At the HSE06 level, Hf3Zr3GaBi2 (space group P-62m, No. 189) shows a DOS within ~0.4 eV of EF of 0.303 states/eV per atom.

At the r²SCAN level, Co8FeRu5Ni2 (space group I-42m) shows a DOS within ~0.4 eV of EF of 0.999 states/eV per atom, a spin polarization near the Fermi level of -26.91 % and a highest spin moment of any atom of 3.085 Bohr magnetons.

According to HSE06, WTi2Si2C5 (space group R3m, No. 160) (remark: doubtful: the average over energy may be far from the value at the Fermi level itself, and can even change the other way) has a DOS within ~0.4 eV of EF of 0.228 states/eV per atom.

According to BEEF-vdW, B2 CoGa (space group Pm-3m) has a DOS within ~0.4 eV of EF of 0.618 states/eV per atom.

According to optB88-vdW+SOC, Pt4CoNi (space group P4/nmm, No. 129) has a DOS within ~0.4 eV of EF of 1.281 states/eV per atom, a highest spin moment of any atom of 1.856 Bohr magnetons and a maximum on-site orbital magnetic moment (absolute value) of 0.058 Bohr magnetons.

According to WC, ordered Zr2.5Ti0.5Sn (space group I4/mmm, No. 139) has a DOS within ~0.4 eV of EF of 1.312 states/eV per atom.

At the PBEsol level, a neutral N vacancy in Hf6NO (space group R-3) (32-atom cell) shows a DOS within ~0.4 eV of EF of 0.548 states/eV per atom.

At the r²SCAN+SOC level, W substituting for Ta (site 3 of 3) in ZrTa5Al2C4 (space group P-3m1) (1 in 20) shows a DOS within ~0.4 eV of EF of 0.241 states/eV per atom.

At the HSE06 level, Hf substituting for Y in YPdGe2 (space group P21/m) (1 in 8) shows a DOS within ~0.4 eV of EF of 0.260 states/eV per atom.

At the BEEF-vdW level, substitutional Ga on the Zn site (next to 4 Ta and 8 Zn) in TaZn3 (space group P4/mmm, No. 123) (1 in every 24 substituted) shows a DOS within ~0.4 eV of EF of 0.297 states/eV per atom.

At the optB88-vdW level, CoNiV4Se8 (space group P-1, No. 2) (15 GPa) shows a DOS within ~0.4 eV of EF of 0.659 states/eV per atom.

At the MS1 level, neutral interstitial Y in YPd4P2 (space group P4_2/mnm, No. 136) (28-atom simulation cell) shows a DOS within ~0.4 eV of EF of 0.390 states/eV per atom.